Simulation summary

Crystal & Symmetry & Case & Method & Result \\
\hline
GaFeGe & #216 & - & PET-OMat-S (machine-learned potential) & lowest Γ-point phonon frequency excluding acoustic modes (imaginary reported as negative) 177.6 1/cm \\
Cd$_3$Mg$_2$Te$_5$ & #119 & uniaxial strain ∥ [100]: +2.4%, transverse dimensions constant & r2SCAN & lowest Γ-point phonon frequency excluding acoustic modes (imaginary reported as negative) 30.95 1/cm; mean high-frequency relative permittivity 6.339; static refractive index n(0) averaged over directions 2.518 \\